| formula | symmetry | method | result |
|---|---|---|---|
| monoclinic Cs₂PaF₇ | C2/c | HSE06 hybrid DFT | calculated minimum direct band gap 6.28 eV; calculated band gap with SOC 6.01 eV; calculated SOC-corrected minimum direct gap 6.01 eV |
| Fe-1212 (Sr₂YCu₂FeO₇) | Ima2 | HSE06 hybrid DFT | calculated minimum direct band gap 3.16 eV |
| InAsTe3 | P21/m | HSE06 hybrid DFT | calculated minimum direct band gap 0.48 eV |
| triclinic YNb₂O₅N | P1 | r2SCAN meta-GGA | calculated minimum direct band gap 3.03 eV |
| triclinic C₉H₁₀N₄O₂S | P1̄ | HSE06 hybrid DFT | calculated minimum direct band gap 2.12 eV; calculated band gap with SOC 2.10 eV |
| tetragonal Cs₂RbF₃ | I4/mmm | r2SCAN meta-GGA | calculated minimum direct band gap 6.29 eV |
| monoclinic GeNb₂Se₄ | P2₁/c | HSE06 hybrid DFT | calculated minimum direct band gap 0.34 eV; calculated band gap with SOC 0.22 eV; calculated SOC-corrected minimum direct gap 0.33 eV |